formula	method	remark	result
I4/mmm Ba2ZrO4(001) on F-43m AlP(110)	r2SCAN+rVV10	-	interfacial work of separation 0.71 J/m2; shortest nearest-neighbor distance across the interface 1.71 angstrom; interfacial dipole energy -2.06 eV
cubic CoO(100) with a cubic ScF3(100) overlayer	r2SCAN+rVV10	-	interfacial work of separation 0.34 J/m2; shortest nearest-neighbor distance across the interface 2.06 angstrom; interfacial dipole energy 0.32 eV
Bi(0001)/Zr-terminated ZrB2(0001) (aluminium diboride type)	r2SCAN+rVV10	-	interfacial work of separation 1.68 J/m2; Young–Dupré contact angle 0 °; separation between the metal and substrate slabs 2.53 angstrom
R-3m PdCoO2(01-15) on Pnma GeS(100)	r2SCAN+rVV10	this method failed a lab check: work of separation	interfacial work of separation 1.77 J/m2
orthorhombic antiperovskite Ba3GeO(010) with a cubic Fe4N(100) overlayer	r2SCAN+rVV10	this method failed a lab check: work of separation	interfacial work of separation 1.29 J/m2
Pm-3m NdZn(100) on P4/nmm WO3(001)	r2SCAN+rVV10	this method failed a lab check: work of separation	interfacial work of separation 3.81 J/m2
P63mc ZnO(11-20) on Immm CsS(011)	r2SCAN+rVV10	-	interfacial work of separation 0.666 J/m2; shortest nearest-neighbor distance across the interface 2.41 angstrom; interfacial dipole energy 2.28 eV
FeB-type ZrGe(110) with a hexagonal Hf(0001) overlayer	r2SCAN+rVV10	-	interfacial work of separation 3.06 J/m2; shortest nearest-neighbor distance across the interface 2.70 angstrom; CPD 0.92 eV
Fd-3m LaNi2(100) on I4/mcm Fe2B(001)	r2SCAN+rVV10	-	interfacial work of separation 3.84 J/m2; shortest nearest-neighbor distance across the interface 2.00 angstrom; CPD -2.01 eV
Pnma SrZrO3(010) on Pbcm CaNb2O4(100)	r2SCAN+rVV10	-	interfacial work of separation 0.82 J/m2; shortest nearest-neighbor distance across the interface 2.09 angstrom; interfacial dipole energy -1.04 eV
AgMg(110)/Pd2Si(11−21) (Fe2P type)	r2SCAN+rVV10	-	interfacial work of separation 2.34 J/m2; Wad (capped at 2γ_metal) 2.18 J/m2; Young–Dupré contact angle 0 °; separation between the metal and substrate slabs 2.09 angstrom
Fm-3m YH2(111) on Fm-3m NdSb(100)	r2SCAN+rVV10	-	interfacial work of separation 1.21 J/m2; shortest nearest-neighbor distance across the interface 2.41 angstrom; CPD -1.13 eV
cubic TiN(100) with a D03 LaMg3(110) overlayer	r2SCAN+rVV10	-	interfacial work of separation 1.61 J/m2; shortest nearest-neighbor distance across the interface 2.16 angstrom; CPD 0.740 eV
Ag(111)/PdSi(011) (MnP type)	r2SCAN+rVV10	-	interfacial work of separation 2.19 J/m2; Wad (capped at 2γ_metal) 2.19 J/m2; Young–Dupré contact angle 40 °; separation between the metal and substrate slabs 1.89 angstrom
Pt(001)/KMgF3(110) (cubic perovskite type)	r2SCAN+rVV10	this method failed a lab check: a work of adhesion's change between two substrates	interfacial work of separation 0.590 J/m2; Wad (capped at 2γ_metal) 0.587 J/m2; Young–Dupré contact angle 140 °
cubic LaS(100) with a rhombohedral Ni3S2(10-11) overlayer	r2SCAN+rVV10	-	interfacial work of separation 2.01 J/m2; shortest nearest-neighbor distance across the interface 2.34 angstrom; CPD 2.61 eV